Calculated properties

With r²SCAN, we obtain for Sc4Rh2Ga (R-3m, rhombohedral) a V_zz(Rh) of 0.56 ×10²¹ V/m², a rhodium electric field gradient (EFG) asymmetry parameter of 0.00, a V_zz(Ga) of -1.30 ×10²¹ V/m², a gallium electric field gradient (EFG) asymmetry parameter of 0.00, an absolute value of the nuclear quadrupole coupling constant of gallium of 5.36 MHz and a highest Ga NQR frequency of 2.68 MHz.
With r²SCAN, we obtain for IrPdPt (P3m1) a nearest-neighbour Ir–Pd distance of 2.72 Å and a nearest-neighbour Ir–Pt distance of 2.74 Å.
With r2SCAN with spin–orbit coupling, we obtain for HgZnSe2 (Cm) (remark: The undoped crystal's own electrons and holes change the coefficient by 10 μV/K or more up to 10¹⁸ per cm³ at 600 K and up to 10¹⁹ at 900 K, and the second set's often at heavier doping and lower temperature too. Those values, of which some even have their sign reversed, hang on the gap, and on giving electrons and holes the same relaxation time. r2SCAN usually makes a gap too narrow. HSE06 gives these bands a gap of 0.84 eV) an intrinsic conductivity normalised by the relaxation time τ at room temperature of 0.0016 ×10¹⁸ per Ω m s, an intrinsic conductivity normalised by the relaxation time τ at 600 K of 0.11 ×10¹⁸ per Ω m s and an intrinsic conductivity normalised by the relaxation time τ at 900 K of 0.58 ×10¹⁸ per Ω m s.
Calculations on Ag(NO3)2 (P21/c) with r2SCAN+rVV10 shifted to the HSE06 gap yield a n (λ = 589 nm, E at 30° to a) of 2.16, a refractive index along the b axis at 589 nm of 2.38 and a n (λ = 589 nm, E at 11° to c) of 2.62.
Calculations on carbon dioxide (CO2) (R-3c, rhombohedral) with r2SCAN+rVV10 yield a magnetization M of 0.00 μB/atom.
With r2SCAN+rVV10, we obtain for Fr5BiH2 (Ibam, orthorhombic) a V/N of 44.0 Å³ per atom.
Calculations on BiAuO(SO4) (C2/c, monoclinic) with r2SCAN+rVV10 yield a V/N of 15.9 Å³ per atom.
With r2SCAN+rVV10, we obtain for C6H15ClN2S (P-1, triclinic) a ⟨V_Bader⟩(C) of 8.9 Å³, a ⟨V_Bader⟩(H) of 5.6 Å³, a ⟨V_Bader⟩(N) of 10.7 Å³, a ⟨V_Bader⟩(S) of 32.6 Å³ and a ⟨V_Bader⟩(Cl) of 35.0 Å³.
Calculations on YMgAu2 (Fm-3m, cubic) with r²SCAN yield a bulk modulus of 92 GPa.
With r²SCAN, we obtain for ordered Sc0.25Ga0.75N (Cm, monoclinic) an implicit (volume expansion) part of the temperature derivative of the energy gap at room temperature of -0.08 meV/K, a ΔE_g from zero-point lattice expansion of -48 meV and a thermal expansion contribution to the band gap renormalization at room temperature (including zero-point expansion) of -58 meV.
With r²SCAN, we obtain for La3Co2In3 (P-62m, hexagonal) an absolute value of the nuclear quadrupole coupling constant of cobalt of 21.0 MHz, a highest Co NQR frequency of 4.29 MHz, a V_zz(In) of -11.1 ×10²¹ V/m², an indium electric field gradient (EFG) asymmetry parameter of 0.58, an absolute value of the nuclear quadrupole coupling constant of indium of 208 MHz and a highest In NQR frequency of 33.7 MHz.
Calculations on LiNpSeS (R3m, rhombohedral) with r²SCAN yield an average Bader charge of Li of 0.91 e, an average Bader charge of Np of 1.82 e, an average Bader charge of Se of -1.35 e and an average Bader charge of S of -1.38 e.
With r²SCAN, we obtain for 4H-zinc selenide (P63mc, hexagonal) a m_h (∥ ab) of 0.90 m_e and a hole effective mass along c of 1.2 m_e. Experiment gives ZnSe (zincblende, F-43m) a hole mass of 0.6 m_e.
Calculations on CuNiFe2Cr8S16 (R3m, rhombohedral) with r²SCAN yield a density-of-states mass of conduction electrons of 3.6 m_e, a CB effective density of states at room temperature of 1.7e+20 per cm³, a separation between the lowest conduction band and the next one of the same spin of 0.00 eV, an energy of the opposite-spin conduction band minimum above the CBM of 0.66 eV, an effective mass of holes of 8.0 m_e and a valence band DOS mass of 7.1 m_e.
Calculations on Sr2Co2O5 (C2) with r2SCAN+U yield a m_h at 17° to the (001) plane normal of 2.4 m_e, a m*_h,b of 3.2 m_e and an effective hole mass along a direction 17° from the a axis of 4.8 m_e.
Calculations on dibarium nitride (Ba2N) (P-3m1, trigonal) with r2SCAN+rVV10 yield a nearest-neighbour Ba–N distance of 2.74 Å.
Calculations on G-phase Sc6Ni7Al16 with r²SCAN yield a hydrostatic bulk modulus of 123 GPa.
With WC, we obtain for LaKF4 (P4/mmm, tetragonal) a formation energy from the elements of -3.71 eV per atom.
With r2SCAN+U, we obtain for CoFeAlO4 (P41, tetragonal) a ΔE_hull of 67 meV/atom and a crystal density of 4.84 g/cc.
With r²SCAN, we obtain for CsNaAu (I4/mmm, tetragonal) a number of 5p electrons per cesium atom in filled states of 6.0, an occupied Cs 5p band center relative to the Fermi level of -10.81 eV, a number of 5d electrons per gold atom in filled states of 9.9 and an occupied Au 5d band center relative to the Fermi level of -4.07 eV.
Calculations on LaBi4Fe5O15 (P1, triclinic) with r2SCAN+U yield a Fe spin moment magnitude (with SOC) of 3.89 Bohr magnetons.
Calculations on ordered Mg0.4Cd0.6Se (I-4m2, tetragonal) (at 300 K) with r2SCAN+rVV10 yield a lattice heat conductivity of 4.7 W/(m K), a monoisotopic lattice thermal conductivity of 4.8 W/(m K), a phonon thermal conductivity for a grain size of 100 nm of 2.6 W/(m K), a lattice component of thermal diffusivity of 3.3 mm²/s, a volumetric heat capacity at constant volume of 1.43 MJ/(m³ K) and a heat-capacity-weighted anharmonic linewidth (% of frequency) of 1.5.
With r2SCAN+rVV10 shifted to the HSE06 gap, we obtain for Rb3PmSm2S6 (C2/m, monoclinic) a static index of refraction (electronic only) of 2.16, an optical permittivity ε_opt of 4.66, an index of refraction at 589 nm of 2.27, a birefringence in the long-wavelength limit of 0.101, a birefringence Δn at 589 nm of 0.128 and an Abbe number V_d of 14.
With PET-OMAD-S (machine-learned potential), we obtain for MoTa2NbC4 (Pmmm, orthorhombic) a bulk modulus of 303 GPa.